With DFT-HSE06, we obtain for a 3-fold coordinated fluorine atom in a 3 nm HfO₂ dielectric (1.6 nm SiO₂ underlayer, −0.2 V dipole) a binding energy of 0.000 eV.